| Formula | Space group | System | Functional | Remark | Result | lab value |
|---|---|---|---|---|---|---|
| La2Ru2B2C | C2/m | - | DFT (r2SCAN) | - | ε2^inter(0.5 eV) 33; ε2^inter(0.75 eV) 23; ε2^inter(1 eV) 21; ε2^inter(1.25 eV) 24; ε2^inter(1.5 eV) 20; ε2^inter(2 eV) 14 | - |
| aluminum tantalate | P21/c | T = 600 K | DFT (r2SCAN) | - | 50% thermal conductivity accumulation frequency at 100 nm grain size 99 cm^-1; 90% thermal conductivity accumulation frequency at 100 nm grain size 295 cm^-1 | - |
| Nb2RhGa | Pmmm | - | DFT (r2SCAN) | - | unscreened plasma frequency 5.72 eV; root mean square (RMS) electron velocity on the Fermi surface 5.98 ×10⁵ m/s; ρ0 × λ 9.89 ×10⁻¹⁶ Ω m²; min. plasma freq. 5.25 eV; ωp,max 6.27 eV; product of resistivity and electron mean free path along the most favourable axis 8.83 ×10⁻¹⁶ Ω m² | - |
| C16H4F8S4 | P21/c | - | r²SCAN+rVV10 | - | E_hull 363 meV per atom; cohesive energy Ec 5.13 eV per atom; theoretical density 2.03 g/cm³ | - |
| Ti(0001) on ThO2(110) (fluorite structure) | - | - | r²SCAN+rVV10 with HSE06 band edges | - | φBn 1.33 eV | - |
| Sr2BiIn3O8 | R3m | T = 300 K | DFT (r2SCAN) | - | κL along a 4.6 W/mK; phonon thermal conductivity along b 4.6 W/mK; κL along c 3.8 W/mK | - |
| cubic CoSi2(111)/rock-salt NaH(100) | - | - | r²SCAN+rVV10 | - | shortest distance across the interface 1.65 Å; interfacial dipole 3.22 eV | - |
| BiSbTe3 | R3m | - | r²SCAN+rVV10 | - | heat capacity per unit mass at constant volume and 298 K 0.172 kJ/(kg K) | - |
| ScCuAl | Imma | - | DFT (r2SCAN) | - | CIE 1976 lightness 78; a* 3; CIELAB b* (+ yellow, − blue) 14; chroma in the CIE L*a*b* colour space 14 | - |
| BaAu2Si | R3m | - | DFT (r2SCAN) | - | theoretical density 9.222 g/cm³; average distance from each atom to its closest neighbor 2.842 Å; lattice constant a 4.465 Å; cell parameter along the c axis 17.50 Å; average distance from the Au site to its 6 nearest neighbors 2.741 Å | - |
| C8H8N2S | P-1 | - | r²SCAN+rVV10 | - | E_hull 224 meV per atom; cohesive energy Ec 4.89 eV per atom; theoretical density 1.46 g/cm³ | - |
| V5MnSi2 | P-4m2 | +0.75% [001] uniaxial strain | AM05 | - | computed bandgap 0.0 eV | - |
| VFe3Ni4 | I4/mmm | - | DFT (r2SCAN) | - | elastic shear modulus 97.0 GPa; Young's modulus 249 GPa; Poisson's ratio σ 0.28; theoretical density 8.34 g/cm³; inverse volume compressibility 192 GPa; universal anisotropic index 1.6 | - |
| lithium zinc nitride | F-43m | - | DFT (r2SCAN) | no self-trapped carrier was found | energy gain upon hole self-trapping 0.00 eV | - |
| CaPt4Ge2 | P42/mnm | (001) slab, 5.9 Å thick film | hybrid DFT (HSE06) | doubtful: it includes the strain energy of another functional's geometry | E_surf 1.4 J/m² | - |
| CrMn2Cu | Fm-3m | - | LDA (VWN) | doubtful | net spin moment 0.9 Bohr magnetons per atom | - |
| Ba2NiCoN2 | Pmmm | - | DFT (r2SCAN) | - | magnitude of CQ(Ni) 4.47 MHz; highest ν_NQR(Ni) 2.54 MHz; Vzz(Co) -4.20 ×10²¹ V/m²; quadrupole asymmetry parameter for cobalt 0.02; magnitude of CQ(Co) 42.6 MHz; highest ν_NQR(Co) 9.14 MHz | - |
| K2Au2SnS4 | P-1 | F substituting for S, lattice site 2i, frac. coords [0.21, 0.5, 0.26] | r²SCAN+rVV10 with HSE06 band edges | - | 0–0 transition energy for electron capture starting from charge state 0 1.40 eV; reorganisation energy λ for electron capture by a centre of charge 0 0.85 eV; average vibrational quantum for electron capture by a centre of charge 0 19 meV; lower bound on the HR factor for electron capture at charge 0 45.8; classical ΔEb for nonradiative electron capture at charge 0 0.09 eV; emission peak energy for radiative electron capture in charge state 0 0.55 eV | - |
| Cu2Al | Cmcm | - | DFT (r2SCAN) | - | Vzz(Cu) -1.06 ×10²¹ V/m²; quadrupole asymmetry parameter for copper 0.12; magnitude of CQ(Cu) 5.61 MHz; highest ν_NQR(Cu) 2.81 MHz; Vzz(Al) -0.41 ×10²¹ V/m²; quadrupole asymmetry parameter for aluminum 0.27 | - |
| VCo5Al4 | P4/mmm | - | DFT (r2SCAN) | - | N(EF) 0.46 per eV per atom | - |
| K2Ag2ThS4 | C2/m | - | r²SCAN+rVV10 | - | electron effective mass along b 0.59 m₀; me* at 17° from c 0.62 m₀; effective mass of conduction electrons along a direction inclined 17° to the reciprocal lattice vector a* 1.7 m₀ | - |
| Cu2CdSiTeS3 | Cm | - | DFT (r2SCAN) | without LO-TO splitting | ω_max(Γ) 482 cm^-1 | - |
| YInSc2Al2N6 | Cm | +4.5% shear strain between [001] and [010] | DFT (r2SCAN) | - | total (electronic + ionic) dielectric constant 44 | - |
| Ti4NiGaC2 | P-6m2 | - | DFT (PBEsol) | - | lowest zone-centre optic mode frequency (negative when imaginary) 86.79 cm^-1 | - |
| SrAu2O4 | I41/a | N substituting for O, reservoirs: phases into which the host would decompose | r²SCAN with HSE06 band edges | - | defect formation energy ΔHD,q (q = +1, EF = EV) 3.03 eV; defect formation energy ΔHD,q (q = 0, EF = EV) 3.52 eV; defect formation energy ΔHD,q (q = -1, EF = EV) 6.08 eV | - |
| Co3Rh2Ga8 | Cmmm | - | DFT (r2SCAN) | - | N(EF) 0.40 per eV per atom | - |
| chlorotrifluorosilane | Cmc21 | at a pressure of 4 GPa | PBE0 | - | computed bandgap 8.9 eV | - |
| MgY2Te4 | R-3m | lattice fixed to that of MgBi2Te4 | BEEF-vdW | without LO-TO splitting | ω_max(Γ) 216 cm^-1 | - |
| tellurium | P3221 | - | RS-DDH | - | computed lowest direct bandgap 1.272 eV | Te (hexagonal, P3121): band gap 0.33 eV |
| NaFeBr3 | Ama2 | - | r²SCAN+U+rVV10 | - | E_hull 69 meV per atom; theoretical density 3.51 g/cm³ | - |
| Cs2NaCrI6 | P-3m1 | - | r²SCAN+U+rVV10 | - | distance between the nearest chromium and iodine atoms 2.78 Å; distance between the nearest sodium and iodine atoms 3.06 Å; distance between the nearest cesium and iodine atoms 4.02 Å | - |
| Sc4GeSe3 | P2/c | - | DFT (LDA) | doubtful: it includes the strain energy of another functional's geometry | energy difference ΔE with respect to the I4/mmm ordered configuration 3.394 meV per atom | - |